1. Cs3HI2 in P-3m1, No. 164: r2SCAN+rVV10 electrons per atom (filled shells, Cs 5p) 6.0, band centre from the valence band top (filled shells, Cs 5p) -8.07 eV, electrons per atom (filled shells, H 1s) 1.6, band centre from the valence band top (filled shells, H 1s) -0.05 eV, electrons per atom (filled shells, I 5p) 5.7, band centre from the valence band top (filled shells, I 5p) -1.55 eV
2. C10H14Cl2N4O7P2 in C2/c, No. 15: r2SCAN+rVV10 electrons per atom (filled shells, O 2p) 5.0, band centre from the valence band top (filled shells, O 2p) -3.62 eV, electrons per atom (filled shells, N 2p) 3.8, band centre from the valence band top (filled shells, N 2p) -6.02 eV, electrons per atom (filled shells, Cl 3p) 5.1, band centre from the valence band top (filled shells, Cl 3p) -3.30 eV
3. LiFeW2O8 in C2/c: r2SCAN+U electrons per atom (filled shells, Fe 3d) 5.6, band centre from the valence band top (filled shells, Fe 3d) -5.64 eV, electrons per atom (filled shells, W 5d) 3.0, band centre from the valence band top (filled shells, W 5d) -4.07 eV, electrons per atom (filled shells, O 2p) 4.9, band centre from the valence band top (filled shells, O 2p) -2.49 eV
4. MnCdTeO6 in P-31c, No. 163: r2SCAN+U electrons per atom (filled shells, Cd 4d) 9.9, band centre from the valence band top (filled shells, Cd 4d) -5.88 eV, electrons per atom (filled shells, Mn 3d) 4.8, band centre from the valence band top (filled shells, Mn 3d) -3.63 eV, electrons per atom (filled shells, Te 5s) 0.7, band centre from the valence band top (filled shells, Te 5s) -9.35 eV